DFT results

Calculations on lead telluride (PbTe2) (I4/mcm, #140) with r²SCAN+rVV10 yield a net moment of 0.0 μB/atom.

Calculations on ZrNCl3 (Immm) with PBE yield a net moment of 0.0 μB/atom.

With r2SCAN, we obtain for β-AgI (P63mc) a net moment of 0.0 μB/atom.

Calculations on ZnGe2Se3 (P3m1, #156) with r²SCAN+rVV10 yield a net moment of 0.0 μB/atom.

With r²SCAN+U, we obtain for K3U4O13 (Cmcm) a net moment of 0.1 μB/atom.

Calculations on MoSBr (F-43m) with rev-vdW-DF2 yield a net moment of 0.0 μB/atom.

With r2SCAN, we obtain for sodium barium copper oxide (NaBa2CuO3) (P4/mmm, #123) a net moment of 0.0 μB/atom.

Calculations on CoCaOS (P63mc, #186) with r2SCAN yield a net moment of 0.0 μB/atom.

With r2SCAN, we obtain for intermetallic TlBi2 (P63/mmc, #194) a net moment of 0.0 μB/atom.

With PBE, we obtain for TbPt2Zn (P63/mmc) (remark: 4f moments left out) a net moment of 0.0 μB/atom.

Calculations on intermetallic Zr3Ni2CuGa3 (P-62m, #189) with r2SCAN yield a net moment of 0.0 μB/atom.

Calculations on Zr2B2H3 (R-3m, #166) with PBE yield a net moment of 0.0 μB/atom.

With r²SCAN+rVV10, we obtain for potassium silver actinium telluride (KAg2AcTe4) (I4mm, #107) a net moment of 0.0 μB/atom.

With r2SCAN, we obtain for intermetallic ScZr2Ga2 (P4/mbm, #127) a net moment of 0.2 μB/atom.

Calculations on strontium copper arsenide (SrCu2As2) (I4/mmm, #139) with PBE yield a net moment of 0.0 μB/atom.

Calculations on bismuth zinc oxyborate (Bi2ZnB2O7) (P-421m, #113) with r²SCAN+rVV10 yield a net moment of 0.0 μB/atom.

With r²SCAN+rVV10, we obtain for In2Ag2GeS6 (Cc, #9) a net moment of 0.0 μB/atom.

Calculations on chromium vanadium tungsten oxide (CrVWO6) (P42nm, #102) with r²SCAN+rVV10 yield a net moment of 0.0 μB/atom.

Calculations on lithium zinc vanadate (LiZnVO4) (I-4, #82) with r2SCAN yield a net moment of 0.0 μB/atom.

Calculations on MgRb2GeS4 (C2, #5) with r²SCAN+rVV10 yield a net moment of 0.0 μB/atom.

Calculations on uranium ruthenium germanide (URuGe) (Pnma, #62) with r2SCAN (remark: the magnetic order is undecided) yield a net moment of 0.7 μB/atom.

With LAK, we obtain for potassium magnesium aluminum phosphide (KMgAlP2) (I-4m2, #119) a net moment of 0.0 μB/atom.

Calculations on niobium rhodium carbide (Nb5Rh3C) (P63/mcm, #193) with r2SCAN yield a net moment of 0.0 μB/atom.

With r2SCAN, we obtain for titanium tantalum sulfide (Ti2TaS3) (P-6m2, #187) a net moment of 0.0 μB/atom.